{"compound": "T2-MgAl2C2", "space_group": "P-3m1", "system": "Be on Al's site", "method": "r2SCAN with HSE06 band edges", "(1-/0) thermodynamic transition level above the valence band edge [eV]": 0.02, "(1-/0) thermodynamic transition level below the conduction band edge [eV]": 2.47}
{"compound": "InSb2S4Cl", "space_group": "C2/m", "system": "Sb antisite on the In site (Sb_In)", "method": "DFT-HSE06", "remark": "further charges may be stable", "(0/2+) thermodynamic transition level above the valence band edge [eV]": 0.62, "(0/2+) thermodynamic transition level below the conduction band edge [eV]": 1.58}
{"compound": "antimony tritelluride", "space_group": "C2/m", "system": "vacancy on the Sb sublattice (V_Sb), site 4i at 0.02 0 0.29", "method": "r2SCAN+rVV10 with HSE06 band edges", "(1-/1+) thermodynamic transition level above the valence band edge [eV]": 0.18, "(1-/1+) thermodynamic transition level below the conduction band edge [eV]": 0.33, "(3-/1-) thermodynamic transition level above the valence band edge [eV]": 0.21, "(3-/1-) thermodynamic transition level below the conduction band edge [eV]": 0.31}
{"compound": "monoclinic hafnium dioxide", "system": "substitutional Zr on the Hf site (Zr_Hf)", "method": "r2SCAN with HSE06 band edges", "remark": "further charges may be stable", "(1-/0) thermodynamic transition level above the valence band edge [eV]": 5.36, "(2-/1-) thermodynamic transition level above the valence band edge [eV]": 5.61}
{"compound": "3C-SiC", "space_group": "F-43m", "system": "interstitial Zn", "method": "r2SCAN with HSE06 band edges", "remark": "further charges may be stable", "(1+/2+) thermodynamic transition level above the valence band edge [eV]": 2.06, "(1+/2+) thermodynamic transition level below the conduction band edge [eV]": 0.17, "(0/1+) thermodynamic transition level below the conduction band edge [eV]": 0.04}
{"compound": "sinoite (disilicon dinitride oxide)", "system": "F–O complex (F_O–O_N)", "method": "DFT-r2SCAN", "(0/2+) thermodynamic transition level above the valence band edge [eV]": 1.88, "(2-/0) thermodynamic transition level above the valence band edge [eV]": 4.70}